Formula & Symmetry & System & Functional & Result \\
\hline
CsK$_{3}$ZnSb$_{2}$ & P6$_{3}$/mmc, no. 194 & - & r2SCAN+rVV10 & EFG V$_{zz}$ (Cs) 0.62 ×10²¹ V/m²; electric field gradient asymmetry η at the cesium nucleus 0.00; absolute value of the nuclear quadrupole coupling constant of cesium 0.051 MHz; highest nuclear quadrupole resonance frequency of cesium 0.011 MHz; EFG V$_{zz}$ (Zn) -15.1 ×10²¹ V/m²; electric field gradient asymmetry η at the zinc nucleus 0.00 \\
Gd$_{2}$Ni$_{7}$AlP$_{3}$ & I-4m2, no. 119 & - & PBE+U & computed band gap on the k-point mesh, which may exceed the true gap (0 if below 0.1 eV) 0.00 eV \\
VRh$_{6}$Ir & P4/mmm, no. 123 & - & r2SCAN meta-GGA & CIE 1976 lightness 90; color coordinate a* -1; b* value 0.00; chroma in the CIE L*a*b* colour space 1 \\
FrKI$_{2}$ & R-3m, no. 166 & - & r2SCAN+rVV10 & hull distance 38 meV per atom; mass density 4.22 g/cm^3; heat of formation with spin-orbit effects included -1.669 eV per atom \\
Ba$_{3}$SeTe$_{2}$ & Immm, no. 71 & - & rev-vdW-DF2 & S-wave velocity of the polycrystalline material 2.032 km/s; elastic-constant Debye temperature T$_{D}$ 194.2 K \\
MoFeNiRh & I-4m2, no. 119 & - & r2SCAN with spin–orbit coupling & Fe orbital moment for magnetization along the c axis 0.054 μ_B \\
BaCu$_{3}$InS$_{4}$ & Ama2, no. 40 & n-type carriers & r2SCAN with spin–orbit coupling & S (300 K, doping 1e+18 cm⁻³) -322 μV/K; S (300 K, doping 1e+19 cm⁻³) -143 μV/K; S (300 K, doping 1e+20 cm⁻³) -41 μV/K \\
Sr$_{6}$IrZn & C2/m, no. 12 & - & r2SCAN+rVV10 & unscreened plasma energy of the conduction electrons 2.47 eV; lowest bare plasma energy over all polarisations 2.36 eV; lowest volume plasmon energy E$_{p}$ 4.78 eV; extent of the optically clear region above the plasmon energy 0.00 eV; −ε$_{1}$/ε$_{2}$ at 633 nm 0.78; total solar absorptance of an opaque surface 40 % \\
Zr$_{6}$AlSn & P-6m2, no. 187 & - & r2SCAN meta-GGA & absorption cross section per unit volume of a small sphere in water from 400 to 700 nm 14 μm²/μm³; absorption cross section per unit volume of a small sphere in water from 700 to 1350 nm 4.7 μm²/μm³ \\
Sr$_{3}$LaCo$_{2}$O$_{8}$ & Cm, no. 8 & - & r2SCAN+U & spacing between the uppermost valence band and the next one of like spin 0.06 eV \\
RbInI$_{4}$ & R3c, no. 161 & - & r2SCAN shifted to the HSE06 gap with spin–orbit coupling & long-wavelength limit of the optical refractive index n$_{∞}$ 1.96; ion-clamped dielectric constant 3.84; n(589 nm) 2.05; Δn(λ → ∞) 0.012; refractive-index anisotropy at 589 nm 0.019; constringence 13 \\
ZrPd6Cu & P4/mmm & - & r2SCAN meta-GGA & wavelength at the reflectance minimum 740 nm; reflectance R(λ$_{dip}$) 48 % \\